[DFT-HSE06] CdSc2S4 (Fd-3m): magnetic moment = 0.00 μB/formula unit